[self-consistent phonons (a learned potential corrected by r2SCAN+rVV10, on DFT's structure as the potential relaxed it when warm)] tetragonal Ag₂GaInTe₄ (I4̄, No. 82): onset temperature of phonon stability (SCPH, ML potential corrected to r²SCAN) = 0.0 K, degree of anharmonicity σ at room temperature from SCPH with a machine-learned potential corrected to r2SCAN, neglecting zero-point vibrations = 0.29, lowest static phonon frequency among unit-cell-doubling modes at room temperature from SCPH using an r²SCAN-corrected interatomic potential = 23 cm⁻¹, static SCPH frequency of the lowest zone-center optical mode at room temperature using an r2SCAN-corrected MLIP = 24 cm⁻¹, static ω of the lowest optical phonon at Γ (if polar, T = 300 K, SCPH, r²SCAN-corrected ML potential) = 24 cm⁻¹, SCPH lowest static phonon frequency of the superlattice at room temperature with an interatomic potential corrected to the r2SCAN level = 20 cm⁻¹